Computed values

formula; space group; functional; S_vib at 50 K [J/(mol K)]; S_vib at 100 K [J/(mol K)]; S_vib at 200 K [J/(mol K)]; S_vib at 298 K [J/(mol K)]; S_vib at 600 K [J/(mol K)]; S_vib at 1000 K [J/(mol K)]
inverse spinel CoGa2O4; Imma, No. 74; r2SCAN+U; 4.2; 23.1; 72.8; 119.7; 224.0; 309.4